Computed values

rock salt MgS was studied in LDA, where its conventional cell volume (Z = 4) equals 135.2 Å³.

Within r2SCAN+rVV10, Ga4Te5S (Pmm2) is found to have a volume of the unit cell of 299.6 Å³ and a number of formula units Z of 1.

V13Pd3 (Amm2) was studied in r2SCAN, where its volume of the unit cell equals 434.2 Å³, its number of formula units Z equals 2 and its volume per atom equals 13.57 Å³.

BaNiRhGe2 (I-4m2) was studied in vdW-DF3-opt1, where its unit-cell volume equals 202.8 Å³ and its number of formula units Z equals 2.

Within r2SCAN, CeAgSi (P63mc) is found to have a cell volume (6 atoms) of 137.7 Å³.

Within r2SCAN+rVV10, CS2 (P63/mmc) is found to have a unit cell volume (6 atoms) of 82.70 Å³ and a volume per atom of 13.78 Å³.

Within HSE06, BaSF (C2/m) is found to have a unit cell volume of 275.3 Å³, a number of atoms in the cell of 12 and a volume per atom of 22.94 Å³.

AlGe3MoN5 (P-1) was studied in r2SCAN, where its unit cell volume (Z = 2) equals 290.2 Å³.

ilmenite-type LiTaO3 (R-3) was studied in PBEsol, where its unit cell volume (hexagonal axes, Z = 6) equals 333.7 Å³ and its volume per atom equals 11.12 Å³.

Within r2SCAN, CoNiAu2Sn8 (I4/mmm) is found to have a unit cell volume of 537.3 Å³, a number of formula units Z of 2 and a volume per atom of 22.39 Å³.

Within PBEsol, Sr2NiWO6 (I4/m) is found to have a unit cell volume (Z = 2) of 240.9 Å³.

KLi2IrH6 (P-3m1) was studied in SG4, where its volume of the conventional unit cell (Z = 1) equals 130.4 Å³ and its volume per atom equals 13.04 Å³.